DFT (r2SCAN) predicts that Ti on Ge's site in amorphous GeO2 (mean over sites) (remark: the same calculation in HSE06 failed its lab check; a learned potential made the glass) has an E(1+/0) - E_VBM of -0.18 eV.

hybrid DFT (HSE06) gives S on F's site in rutile MgF2 (P42/mnm) (remark: further charges may be stable) an E(3+/1+) - E_VBM of 2.71 eV, an E_CBM - E(3+/1+) of 6.77 eV, an E(1+/0) - E_VBM of 3.07 eV, an E_CBM - E(1+/0) of 6.40 eV, an E(0/1−) - E_VBM of 5.66 eV and an E_CBM - E(0/1−) of 3.81 eV.

hybrid DFT (HSE06) gives a Si dopant on a P site in Ca3Ge2P4 (P21/c, no. 14) (Wyckoff 4e, x = 0.49, y = 0.2, z = 0.77) an E(0/1−) - E_VBM of 0.46 eV and an E_CBM - E(0/1−) of 0.91 eV.

r²SCAN with HSE06 band edges predicts that the N self-interstitial in gamma-Si3N4 (remark: further charges may be stable) has an E(3+/1+) - E_VBM of 1.46 eV, an E_CBM - E(3+/1+) of 3.29 eV, an E(1+/0) - E_VBM of 1.92 eV, an E_CBM - E(1+/0) of 2.83 eV, an E(0/1−) - E_VBM of 2.61 eV and an E_CBM - E(0/1−) of 2.14 eV.

r²SCAN with HSE06 band edges predicts that a C dopant on an O site in CaSe2O5 (Pbca, no. 61) (Wyckoff position 8c at (0.21, 0.21, 0.01)) (remark: further charges may be stable) has an E(1−/2−) - E_VBM of 3.46 eV and an E_CBM - E(1−/2−) of 1.44 eV.

r²SCAN with HSE06 band edges gives a F dopant on a S site in spinel ZnAl2S4 (remark: further charges may be stable) an E(1+/1−) - E_VBM of 3.24 eV and an E_CBM - E(1+/1−) of 0.19 eV.

hybrid DFT (HSE06) predicts that a La dopant on a Sr site in SrCaSi (Pnma, no. 62) has an E(1+/0) - E_VBM of 0.86 eV and an E_CBM - E(1+/0) of 0.00 eV.

r²SCAN with HSE06 band edges predicts that a Sn antisite on the Ag site in Ag2BeSnS4 (I-4, no. 82) (Wyckoff position 2c at (0, 0.5, 0.25)) has an E(3+/2+) - E_VBM of 0.20 eV, an E_CBM - E(3+/2+) of 1.88 eV, an E(2+/1+) - E_VBM of 0.39 eV, an E_CBM - E(2+/1+) of 1.68 eV, an E(1+/1−) - E_VBM of 1.79 eV and an E_CBM - E(1+/1−) of 0.28 eV.

r²SCAN with HSE06 band edges gives an O-site vacancy in Zn4P6ON12 (I-43m, no. 217) (remark: further charges may be stable) an E(2+/0) - E_VBM of 1.72 eV and an E_CBM - E(2+/0) of 2.91 eV.

hybrid DFT (HSE06) predicts that Br on Se's site in GeIrSe (P21) (site 2a at 0.34 0.26 0.94) has an E(1+/0) - E_VBM of 0.79 eV, an E_CBM - E(1+/0) of 0.56 eV, an E(0/1−) - E_VBM of 0.91 eV and an E_CBM - E(0/1−) of 0.44 eV.

r²SCAN with HSE06 band edges predicts that H in an interstitial position in CaBi4O9 (P2/c, no. 13) (remark: further charges may be stable) has an E(1+/1−) - E_VBM of 1.44 eV and an E_CBM - E(1+/1−) of 0.75 eV.

DFT (r2SCAN) predicts that a Ge dopant on an Al site complexed with a Zr dopant on an Al site in sapphire (Al2O3) (remark: some electrons of Ge_Al–Zr_Al(-3) may be the host's own) has an E(2−/3−) - E_VBM of 7.16 eV.

r²SCAN with HSE06 band edges gives a Hf-site vacancy in Er2HfS5 (Pnma, no. 62) (remark: further charges may be stable; 4f levels left out) an E(2+/1+) - E_VBM of 0.68 eV, an E_CBM - E(2+/1+) of 1.39 eV, an E(1+/0) - E_VBM of 0.69 eV, an E_CBM - E(1+/0) of 1.39 eV, an E(0/2−) - E_VBM of 1.14 eV and an E_CBM - E(0/2−) of 0.94 eV.

hybrid DFT (HSE06) predicts that a Zr antisite on the Al site in non-crystalline Zr2Al2O7 (site average) (remark: this method failed its lab check; a learned potential made the glass) has an E(1+/0) - E_VBM of 4.45 eV, an E_CBM - E(1+/0) of 0.82 eV, an E(0/1−) - E_VBM of 4.31 eV, an E_CBM - E(0/1−) of 0.96 eV, an E(1+/1−) - E_VBM of 4.38 eV and an E_CBM - E(1+/1−) of 0.89 eV.

hybrid DFT (HSE06) predicts that an O-site vacancy in Li7NbO6 (R3, no. 146) (remark: The perfect crystal gains by a distortion that a defect or a carrier set off in another calculation, so it is probably unstable at 0 K, and these numbers are for the undistorted form) has an E(2+/1+) - E_VBM of 3.35 eV, an E_CBM - E(2+/1+) of 2.01 eV, an E(1+/0) - E_VBM of 4.09 eV, an E_CBM - E(1+/0) of 1.27 eV, an E(0/1−) - E_VBM of 4.63 eV and an E_CBM - E(0/1−) of 0.73 eV.

DD-RSH-CAM predicts that a P antisite on the In site in ordered In0.5Al0.5P (I-42d, no. 122) has an E(1−/2−) - E_VBM of 2.45 eV and an E_CBM - E(1−/2−) of 0.02 eV.

DD-RSH-CAM predicts that a Se antisite on the Te site in skippenite (Bi2TeSe2) (R-3m, no. 166) has an E(2+/0) - E_VBM of 0.14 eV and an E_CBM - E(2+/0) of 0.94 eV.

DD-RSH-CAM gives a Zr dopant on a Dy site in Dy2ZnS4 (Pnma, no. 62) (4a (0, 0, 0)) (remark: 4f levels left out) an E(1+/0) - E_VBM of 2.74 eV, an E_CBM - E(1+/0) of 1.11 eV, an E(0/1−) - E_VBM of 3.57 eV and an E_CBM - E(0/1−) of 0.29 eV.

DD-RSH-CAM gives a Cr dopant on a Zr site in SrZrF6 (Cmme, no. 67) an E(2+/1+) - E_VBM of 0.14 eV, an E_CBM - E(2+/1+) of 12.44 eV, an E(1+/0) - E_VBM of 2.34 eV, an E_CBM - E(1+/0) of 10.25 eV, an E(0/1−) - E_VBM of 4.45 eV and an E_CBM - E(0/1−) of 8.14 eV.

r²SCAN with HSE06 band edges gives a C dopant on an O site in Li3SbO4 (P2/c, no. 13) (4g (0.28, 0.4, 0.51)) (remark: further charges may be stable) an E(4+/2+) - E_VBM of 2.23 eV and an E_CBM - E(4+/2+) of 2.91 eV.

hybrid DFT (HSE06) predicts that N vacancy in ZnAl2GeN4 (I-42m) has an E(3+/2+) - E_VBM of 0.35 eV, an E_CBM - E(3+/2+) of 3.88 eV, an E(2+/1+) - E_VBM of 0.44 eV, an E_CBM - E(2+/1+) of 3.79 eV, an E(1+/0) - E_VBM of 3.47 eV and an E_CBM - E(1+/0) of 0.76 eV.

r²SCAN with HSE06 band edges predicts that a P antisite on the B site in cubic BP (remark: further charges may be stable) has an E(2+/1+) - E_VBM of 1.10 eV, an E_CBM - E(2+/1+) of 0.86 eV, an E(1+/0) - E_VBM of 1.88 eV and an E_CBM - E(1+/0) of 0.09 eV.

hybrid DFT (HSE06) gives B vacancy in CaGe(BO3)2 (R-3) an E(2−/3−) - E_VBM of 3.83 eV and an E_CBM - E(2−/3−) of 2.87 eV.

DD-RSH-CAM gives a C dopant on an O site in β-Ga2O3 (C2/m, no. 12) (Wyckoff position 4i (0.5, 0, 0.76)) (remark: further charges may be stable) an E(4+/3+) - E_VBM of 2.87 eV, an E_CBM - E(4+/3+) of 2.86 eV, an E(3+/2+) - E_VBM of 2.92 eV, an E_CBM - E(3+/2+) of 2.81 eV, an E(2+/0) - E_VBM of 3.12 eV and an E_CBM - E(2+/0) of 2.61 eV.

r²SCAN with HSE06 band edges gives interstitial Zn in RbZnBe3F9 (P-6c2) (remark: further charges may be stable) an E(2+/0) - E_VBM of 4.79 eV and an E_CBM - E(2+/0) of 4.01 eV.

hybrid DFT (HSE06) gives interstitial H in SrSnTeO6 (P312) (remark: further charges may be stable) an E(1+/1−) - E_VBM of 3.79 eV and an E_CBM - E(1+/1−) of 0.80 eV.

hybrid DFT (HSE06) predicts that the Hf self-interstitial in ordered Hf0.75Ti0.25O2 (I-42m, no. 121) has an E(4+/3+) - E_VBM of 3.64 eV and an E_CBM - E(4+/3+) of 1.52 eV.

DD-RSH-CAM predicts that an O-site vacancy in inverse spinel Zn2SnO4 (P4122, no. 91) (8d: 0.01, 0.26, 0.76) (remark: further charges may be stable) has an E(2+/1+) - E_VBM of 3.43 eV, an E_CBM - E(2+/1+) of 1.38 eV, an E(1+/0) - E_VBM of 3.52 eV and an E_CBM - E(1+/0) of 1.29 eV.

hybrid DFT (HSE06) predicts that a Bi antisite on the S site in α-NaFeO2-type KBiS2 (remark: further charges may be stable) has an E(3+/1−) - E_VBM of 1.02 eV and an E_CBM - E(3+/1−) of 1.12 eV.

r²SCAN with HSE06 band edges gives a N dopant on an O site in monoclinic CaGa2O4 (Wyckoff 4e, x = 0.14, y = 0.74, z = 0.07) an E(3+/2+) - E_VBM of 0.95 eV, an E_CBM - E(3+/2+) of 3.93 eV, an E(0/1−) - E_VBM of 2.93 eV and an E_CBM - E(0/1−) of 1.95 eV.

hybrid DFT (HSE06) gives an Al antisite on the Na site in Rb2NaAl6F21 (C2, no. 5) (remark: further charges may be stable; By its imaginary polar vibration the perfect crystal would distort at 0 K, and these numbers are for the undistorted form) an E(2+/0) - E_VBM of 7.46 eV and an E_CBM - E(2+/0) of 2.11 eV.

DD-RSH-CAM predicts that a Li dopant on a Ca site in Ba2CaAl2P4 (C2/m, no. 12) has an E(1+/1−) - E_VBM of 0.34 eV and an E_CBM - E(1+/1−) of 0.78 eV.